DFT results

1. Nb7B4C4 (space group Immm): DFT-r2SCAN E_hull 0.0 meV per atom, cohesive energy Ec 7.44 eV atom⁻¹, electronic density of states at the Fermi level N(EF) 0.19 per eV per atom, unrenormalized Sommerfeld coefficient γ0 6.9 mJ/(mol K²), mass per unit volume 7.51 g/cm3
2. Bi8Se7 (space group P-3m1): r2SCAN+rVV10 isochoric heat capacity CV at T = 50 K 214 J/(mol K), isochoric heat capacity CV at T = 100 K 316 J/(mol K), isochoric heat capacity CV at T = 200 K 358 J/(mol K), isochoric heat capacity CV at T = 298 K 368 J/(mol K), isochoric heat capacity CV at T = 600 K 372 J/(mol K), isochoric heat capacity CV at T = 1000 K 374 J/(mol K)
3. GaCd2AgO4 (space group I-42m): DFT-r2SCAN isochoric heat capacity CV at T = 50 K 56.0 J/(mol K), isochoric heat capacity CV at T = 100 K 92.8 J/(mol K), isochoric heat capacity CV at T = 200 K 140.8 J/(mol K), isochoric heat capacity CV at T = 298 K 164.8 J/(mol K), isochoric heat capacity CV at T = 600 K 188.8 J/(mol K), isochoric heat capacity CV at T = 1000 K 196.0 J/(mol K)
4. a-LaSiTaOx (La:Si:Ta = 53:30:17): r2SCAN+rVV10 (remark: a learned potential made the glass) S_vib(300 K) 2.55 k_B per atom, zero-point vibrational energy (ZPVE) 71.5 meV per atom
5. MoHf2Se2Te4 (space group P3m1): PBEsol+DMFT electronic specific-heat coefficient γ 9.036 mJ/(mol K²)
6. CuInZrTe3 (space group Cmcm): r2SCAN+rVV10 E_hull 50 meV per atom, cohesive energy Ec 4.00 eV atom⁻¹, electronic density of states at the Fermi level N(EF) 0.04 per eV per atom, unrenormalized Sommerfeld coefficient γ0 0.54 mJ/(mol K²), mass per unit volume 6.70 g/cm3, energy of formation including the spin-orbit interaction -0.616 eV atom⁻¹
7. ordered Ta0.5Nb0.5Mo (space group F-43m): DFT-r2SCAN E_hull 79 meV per atom, cohesive energy Ec 6.50 eV atom⁻¹, electronic density of states at the Fermi level N(EF) 0.64 per eV per atom, unrenormalized Sommerfeld coefficient γ0 3.02 mJ/(mol K²), mass per unit volume 11.62 g/cm3, energy of formation including the spin-orbit interaction -0.089 eV atom⁻¹
8. CuFe4Ta5 (space group P4/mmm), cell parameters taken from Hf5Fe4Cu: PBEsol+DMFT electronic specific-heat coefficient γ 91.87 mJ/(mol K²)
9. Ga4Co2Ti3 (space group C2/m): DFT-r2SCAN E_hull 74 meV per atom, cohesive energy Ec 4.31 eV atom⁻¹, electronic density of states at the Fermi level N(EF) 0.41 per eV per atom, unrenormalized Sommerfeld coefficient γ0 8.64 mJ/(mol K²), mass per unit volume 6.98 g/cm3
10. amorphous Al70Si30 oxynitride with 25% N: r2SCAN+rVV10 (remark: a learned potential made the glass) S_vib(300 K) 1.49 k_B per atom, zero-point vibrational energy (ZPVE) 97.0 meV per atom
11. Ga5PtSc6 (space group Cmmm): DFT-r2SCAN E_hull 62 meV per atom, cohesive energy Ec 4.41 eV atom⁻¹, electronic density of states at the Fermi level N(EF) 0.48 per eV per atom, unrenormalized Sommerfeld coefficient γ0 13.6 mJ/(mol K²), mass per unit volume 6.07 g/cm3, energy of formation including the spin-orbit interaction -0.736 eV atom⁻¹
12. Au3In with 7 of 18 Au atoms replaced by Ag: DFT-r2SCAN ΔV/V on formation from the elements -6.36 %, formation energy (E_form) -0.1517 eV/atom, signed distance to the convex hull of competing phases (negative if stable) -0.0142 eV/atom
13. LiCoBa2N (space group P4/mmm): PBEsol+DMFT electronic specific-heat coefficient γ 14.660 mJ/(mol K²)
14. layered perovskite VSr2O4, (001) in-plane biaxial strain of +3%: PBEsol+DMFT electronic specific-heat coefficient γ 37.128 mJ/(mol K²)
15. La8As3SeS4 (space group R-3m): r2SCAN+rVV10 E_hull 4 meV per atom, cohesive energy Ec 5.86 eV atom⁻¹, electronic density of states at the Fermi level N(EF) 0.34 per eV per atom, unrenormalized Sommerfeld coefficient γ0 13.0 mJ/(mol K²), mass per unit volume 5.90 g/cm3
16. CrPt6Cu5 (space group Immm): DFT-r2SCAN E_hull 11 meV per atom, cohesive energy Ec 4.98 eV atom⁻¹, electronic density of states at the Fermi level N(EF) 0.58 per eV per atom, unrenormalized Sommerfeld coefficient γ0 16.4 mJ/(mol K²), mass per unit volume 15.68 g/cm3, energy of formation including the spin-orbit interaction -0.210 eV atom⁻¹